{"compound": "Ba4SeS3", "space_group": "Cmmm", "system": "Se on S's site, site 4e at 0.25 0.25 0", "method": "r2SCAN+rVV10 with HSE06 band edges", "(0/+) CTL above the VBM [eV]": 0.22, "(0/+) CTL below the CBM [eV]": 2.77}